Computed values

| crystal | space group | functional | result |
|---|---|---|---|
| MgAgN | Pnma, No. 62 | PET-OMAD-S (machine-learned potential) | unit cell volume (Z = 4) 155.8 Å³ |
| Ge5SSeTe3 | Cm, No. 8 | GGA-PBEsol | unit cell volume 479.4 Å³; number of formula units Z 2 |
| Ba2WO5 | Pnma | r²SCAN | unit cell volume (Z = 4) 490.9 Å³ |
| VNbC2 | R-3m | GGA-PBE | unit cell volume (hexagonal axes) 121.9 Å³; number of atoms in the cell 12; volume per atom 10.16 Å³ |
| Rb2SCl4IBr | I4mm, No. 107 | HSE06 | unit cell volume (Z = 2) 573.6 Å³ |
| CdZn4S4Se | R3m | Stillinger-Weber (force field) | unit cell volume (hexagonal axes) 641.6 Å³; number of atoms in the cell 30 |
| CaNiAs | I4_1md, No. 109 | r²SCAN | unit cell volume 227.9 Å³; number of atoms in the cell 12; volume per atom 18.99 Å³ |
| TlSnGaF6 | P3, No. 143 | LDA | unit cell volume 127.3 Å³; number of atoms in the cell 9 |
| HfTiO4 | Pc | LDA | unit cell volume (12 atoms) 125.5 Å³ |
| BaSr2TiS5 | I4/mcm, No. 140 | r²SCAN+rVV10 | unit cell volume 903.2 Å³; number of formula units Z 4; volume per atom 25.09 Å³ |
| Pd2PbSn3 | R3m, No. 160 | GGA-PBEsol | unit cell volume (hexagonal axes, Z = 3) 414.0 Å³ |
| HfMn3Rh4 | Im-3m, No. 229 | r²SCAN | unit cell volume 236.8 Å³; number of atoms in the cell 16 |
| BiGeTe3 | P-31m, No. 162 | HSE06+D3 | unit cell volume 313.2 Å³; number of atoms in the cell 10; volume per atom 31.32 Å³ |
| LaZn3As3 | P-3m1, No. 164 | r²SCAN | unit cell volume (14 atoms) 315.3 Å³ |
| Ga2SeS | R3m, No. 160 | PBE+D3(BJ) | unit cell volume (hexagonal axes) 277.2 Å³; number of formula units Z 3 |
| K2InBiI6 | R3, No. 146 | HSE06 | unit cell volume (hexagonal axes) 1446 Å³; number of formula units Z 3; volume per atom 48.21 Å³ |